Computed values

With PBEsol+DMFT, we obtain for Al3Ni2Y (P6/mmm) (lattice parameters set to YPd2Al3 values) a maximum PM-phase persistent d-shell moment of 0.059 Bohr magnetons, a max. instantaneous d moment of 0.988 Bohr magnetons and a mass enhancement m*/m of 1.199. With PBEsol+DMFT, we obtain for MnBaGe (P4/nmm) ((100)-plane biaxial strain: -2%) a maximum PM-phase persistent d-shell moment of 3.503 Bohr magnetons and a max. instantaneous d moment of 3.659 Bohr magnetons. Calculations on Ga2TiZr5C2 (Amm2) with PBEsol+DMFT yield a maximum PM-phase persistent d-shell moment of 0.186 Bohr magnetons, a max. instantaneous d moment of 1.575 Bohr magnetons and a mass enhancement m*/m of 1.040. With PBEsol+DMFT, we obtain for Fe2Mg (P63/mmc) a maximum PM-phase persistent d-shell moment of 1.742 Bohr magnetons and a max. instantaneous d moment of 2.319 Bohr magnetons. Calculations on Re6Fe7 (R-3m) with PBEsol+DMFT yield a maximum PM-phase persistent d-shell moment of 0.753 Bohr magnetons, a max. instantaneous d moment of 1.924 Bohr magnetons and a mass enhancement m*/m of 1.573. With PBEsol+DMFT, we obtain for CuAg2NiO4 (P2/m) ((001)-plane biaxial strain: +0.5%) a maximum PM-phase persistent d-shell moment of 1.769 Bohr magnetons and a max. instantaneous d moment of 1.831 Bohr magnetons. With PBEsol+DMFT, we obtain for CrTi6Sb2 (Amm2) ([001] axis strained uniaxially by -2%) a maximum PM-phase persistent d-shell moment of 0.220 Bohr magnetons, a max. instantaneous d moment of 1.968 Bohr magnetons and a mass enhancement m*/m of 1.243. With PBEsol+DMFT, we obtain for NiNbTa (Ima2) a maximum PM-phase persistent d-shell moment of 0.112 Bohr magnetons, a max. instantaneous d moment of 1.747 Bohr magnetons and a mass enhancement m*/m of 1.108. Calculations on CaSr2RhO5 (Immm) with PBEsol+DMFT yield a maximum PM-phase persistent d-shell moment of 0.272 Bohr magnetons, a max. instantaneous d moment of 1.357 Bohr magnetons and a mass enhancement m*/m of 1.314. Calculations on Ta2Co (I4/mcm) (-2% biaxial strain in the (110) plane) with PBEsol+DMFT yield a maximum PM-phase persistent d-shell moment of 0.091 Bohr magnetons, a max. instantaneous d moment of 1.431 Bohr magnetons and a mass enhancement m*/m of 1.077. Calculations on VMnGaC (P63mc) with PBEsol+DMFT yield a maximum PM-phase persistent d-shell moment of 1.075 Bohr magnetons, a max. instantaneous d moment of 2.164 Bohr magnetons and a mass enhancement m*/m of 1.976. Calculations on TiVS4 (P2/m) (on the lattice of HfVS4) with PBEsol+DMFT yield a maximum PM-phase persistent d-shell moment of 0.960 Bohr magnetons, a max. instantaneous d moment of 1.913 Bohr magnetons and a mass enhancement m*/m of 1.796. Calculations on Al2NiRh4Cr (P4/mmm) with PBEsol+DMFT yield a maximum PM-phase persistent d-shell moment of 2.870 Bohr magnetons and a max. instantaneous d moment of 3.227 Bohr magnetons. Calculations on a phosphorus atom occupying a selenium lattice site (P_Se) (next to 4 Rh) in Rh5MnSe8 (I-4m2) (1 out of 16) with PBEsol+DMFT yield a maximum PM-phase persistent d-shell moment of 4.022 Bohr magnetons and a max. instantaneous d moment of 4.122 Bohr magnetons. With PBEsol+DMFT, we obtain for Al4Ag3CuCo2 (Amm2) a maximum PM-phase persistent d-shell moment of 1.672 Bohr magnetons and a max. instantaneous d moment of 1.869 Bohr magnetons. With PBEsol+DMFT, we obtain for NiCoFe5 (Cm) ((100)-plane biaxial strain: -1.5%) a maximum PM-phase persistent d-shell moment of 2.126 Bohr magnetons and a max. instantaneous d moment of 2.524 Bohr magnetons. Calculations on Mn2NiTe4 (I41/amd) with PBEsol+DMFT yield a maximum PM-phase persistent d-shell moment of 2.901 Bohr magnetons and a max. instantaneous d moment of 3.176 Bohr magnetons. Calculations on AlRu3Mn4 (Immm) with PBEsol+DMFT yield a maximum PM-phase persistent d-shell moment of 2.382 Bohr magnetons and a max. instantaneous d moment of 2.925 Bohr magnetons. Calculations on FeTi2Si2 (P4/mbm) (on the lattice of FeTi2Ge2) with PBEsol+DMFT yield a maximum PM-phase persistent d-shell moment of 0.990 Bohr magnetons, a max. instantaneous d moment of 1.928 Bohr magnetons and a mass enhancement m*/m of 2.307. With PBEsol+DMFT, we obtain for a tin atom occupying an aluminum lattice site (Sn_Al) in AlNiTa4 (P4/mcc) (1 out of 4) a maximum PM-phase persistent d-shell moment of 0.063 Bohr magnetons and a max. instantaneous d moment of 1.089 Bohr magnetons. With PBEsol+DMFT, we obtain for CoTaS5 (Cmcm) a maximum PM-phase persistent d-shell moment of 0.293 Bohr magnetons, a max. instantaneous d moment of 1.381 Bohr magnetons and a mass enhancement m*/m of 1.213. With PBEsol+DMFT, we obtain for Mg4CuSe5 (Immm) a maximum PM-phase persistent d-shell moment of 0.013 Bohr magnetons, a max. instantaneous d moment of 0.269 Bohr magnetons and a mass enhancement m*/m of 1.001. With PBEsol+DMFT, we obtain for MnPdSrGe2 (I-4m2) a maximum PM-phase persistent d-shell moment of 3.008 Bohr magnetons and a max. instantaneous d moment of 3.291 Bohr magnetons. Calculations on the (0001) MnBa3N3 surface (P63/m) (13.6 Å thick) with PBEsol+DMFT yield a maximum PM-phase persistent d-shell moment of 1.856 Bohr magnetons and a max. instantaneous d moment of 2.339 Bohr magnetons. Calculations on Zr2MnIn (P4/mmm) with PBEsol+DMFT yield a maximum PM-phase persistent d-shell moment of 0.249 Bohr magnetons, a max. instantaneous d moment of 1.854 Bohr magnetons and a mass enhancement m*/m of 1.146. Calculations on AlGaCo (P42/mmc) with PBEsol+DMFT yield a maximum PM-phase persistent d-shell moment of 0.108 Bohr magnetons, a max. instantaneous d moment of 1.341 Bohr magnetons and a mass enhancement m*/m of 1.224. With PBEsol+DMFT, we obtain for TaTi2W3 (P4/mmm) a maximum PM-phase persistent d-shell moment of 0.144 Bohr magnetons, a max. instantaneous d moment of 1.596 Bohr magnetons and a mass enhancement m*/m of 1.055. With PBEsol+DMFT, we obtain for D03 Fe3Ga (Fm-3m) a maximum PM-phase persistent d-shell moment of 2.354 Bohr magnetons and a max. instantaneous d moment of 2.631 Bohr magnetons. With PBEsol+DMFT, we obtain for CdSc2Ni (P4/mmm) a maximum PM-phase persistent d-shell moment of 0.083 Bohr magnetons, a max. instantaneous d moment of 1.019 Bohr magnetons and a mass enhancement m*/m of 1.103. With PBEsol+DMFT, we obtain for GaIn5Co8Ru2 (I4/mmm) a maximum PM-phase persistent d-shell moment of 0.965 Bohr magnetons, a max. instantaneous d moment of 1.640 Bohr magnetons and a mass enhancement m*/m of 2.397. Calculations on a gold atom occupying a platinum lattice site (Au_Pt) in L12 PtFe3 (1 out of 8) with PBEsol+DMFT yield a maximum PM-phase persistent d-shell moment of 2.296 Bohr magnetons and a max. instantaneous d moment of 2.650 Bohr magnetons. With PBEsol+DMFT, we obtain for a (100)-oriented film of Al2GaPdLa (thickness ≈ 9 Å, indexed as {100} in the underlying tetragonal cell, Tl substituted for the outermost Al) a maximum PM-phase persistent d-shell moment of 0.000 Bohr magnetons, a max. instantaneous d moment of 0.700 Bohr magnetons and a mass enhancement m*/m of 1.002.